Calculated properties

Crystal; Space group; System; Functional; Remark; E_vac − E_F [eV]
manganese cobalt germanide MnCoGe; P6_3/mmc; (10-10) slab, film 3.5 angstroms in thickness; r²SCAN; doubtful; 4.3